{"compound": "GaB2N2P", "space_group": "I-4m2", "method": "r2SCAN", "transverse speed of sound in a polycrystal [km/s]": 6.277, "elastic Debye temperature [K]": 968.0}
{"compound": "CdMgZn2Se2Te2", "space_group": "Cmm2", "method": "PET-OMAD-S+D3(BJ) (machine-learned potential)", "transverse speed of sound in a polycrystal [km/s]": 1.817, "elastic Debye temperature [K]": 203.6}